Computed values

At the r²SCAN+rVV10 level, Fm-3m NaF(100) on I-42m Zr3GeO8(001) shows a work of separation of 0.518 J m⁻², a minimum distance across the interface d_min of 2.14 Å and an interface dipole Δ of -1.89 eV.
According to r²SCAN+rVV10, monoclinic AuBr2I2Tl (space group C2/c) has a D_calc of 6.314 g/cm³, a mean NN distance of 2.686 Å, a unit-cell parameter a of 9.506 Å, a b lattice parameter of 13.47 Å, a c-axis lattice parameter of 7.829 Å and an angle between the a and c axes of the conventional cell of 121.3 deg.
At the DFT (r2SCAN) level, La2ZnO4 (space group C2/m) shows a m*h,a of 2.1 m_e, a mh* along b of 3.5 m_e and an out-of-plane hole effective mass (⊥ ab) of 4.8 m_e.
According to DFT (r2SCAN), monoclinic Al2Pd6Ti (space group C2/m) has a CIELAB lightness L* of 83, a CIELAB red-green coordinate a* of -1, a yellowness (b*) of 7 and a chroma (C*ab) of 7.
According to hybrid DFT (HSE06), V6PtIn (space group Pm-3) (remark: doubtful: it includes the strain energy of another functional's geometry) has an E_f of -0.2 eV atom⁻¹.
At the DFT (r2SCAN) level, α-lithium aluminium oxide (for T = 600 K) shows an upper cut-off frequency enclosing 50% of the integrated spectral thermal conductivity κ(ω) of 230 cm⁻¹ and an upper cut-off frequency enclosing 90% of the integrated spectral thermal conductivity κ(ω) of 551 cm⁻¹.
According to DFT-PBEsol, tetragonal germanium disulphide (space group I-42d) has a calculated smallest direct gap of 2.542 eV.
According to DFT (r2SCAN), VMoCr2 (space group F-43m) has a number of 3d electrons per vanadium atom in filled states of 3.9, a DOS-weighted average of E − EF over occupied V 3d states of -1.48 eV, a number of 4d electrons per molybdenum atom in filled states of 5.4, a DOS-weighted average of E − EF over occupied Mo 4d states of -2.18 eV, a number of 3d electrons per chromium atom in filled states of 5.0 and a DOS-weighted average of E − EF over occupied Cr 3d states of -1.87 eV.
At the r²SCAN+DMFT at 600 K with a fixed double counting, paramagnetic, with an assumed rate for phonons level, Mg2MnCu3Sb3 (space group Imm2) (double counting: fixed, bands: r2scan, kelvin: 600) (remark: sensitive to the assumed scattering) shows a thermoelectric power calculated within DMFT at 600 K of 68 uV/K.
At the r²SCAN+rVV10 level, SrCdZn3Se5 (space group P213) shows a D_calc of 5.31 g/cm³, a formation energy with respect to competing phases of 83 meV per atom and a cohesive energy (E_coh) of 3.22 eV atom⁻¹.
At the r²SCAN+rVV10 level, Cu2CdSnS4(001)/Ag2ZnSnS4(001) shows a work of separation of 0.973 J m⁻², a minimum distance across the interface d_min of 2.28 Å and an interface dipole Δ of 0.326 eV.
At the DFT (r2SCAN) level, monoclinic BiSc6Se3 (space group P2_1/m) shows an E_f of -1.2 eV atom⁻¹.